{"formula": "RhIrO4", "sg": "I41md", "xc": "r²SCAN", "remark": "the magnetic order is undecided", "net moment [μB/formula unit]": 0.27}
{"formula": "ScThN2", "sg": "R-3m", "xc": "r²SCAN", "net moment [μB/formula unit]": 0.00}
{"formula": "Bi2TeSe5", "sg": "P-1", "xc": "r²SCAN", "net moment [μB/formula unit]": 0.00}
{"formula": "ZrZn", "sg": "Pm-3m", "xc": "PBE", "net moment [μB/formula unit]": 0.00}